formula, space group, method, r2SCAN phonon thermal conductivity in the a direction at 300 K from Boltzmann transport theory [W m⁻¹ K⁻¹], "component of the lattice thermal conductivity tensor along b at 300 K (DFT-r2SCAN, BTE) [W m⁻¹ K⁻¹]", phonon thermal conductivity along the c axis at 300 K from r2SCAN Boltzmann transport calculations [W m⁻¹ K⁻¹], "phonon mean free path at 50% cumulative lattice thermal conductivity at 300 K (BTE, r2SCAN) [nm]", "Tr(κL)/3 of the isotopically pure material at 300 K (BTE, r2SCAN functional) [W m⁻¹ K⁻¹]", fractional four-phonon contribution to the inverse lifetime of heat-carrying phonons at 300 K from Boltzmann transport theory at the r2SCAN level [%]
SnGa2O4F2, Pnma, r2SCAN meta-GGA, 5.59, 6.56, 5.48, 49.0, 5.94, 4.3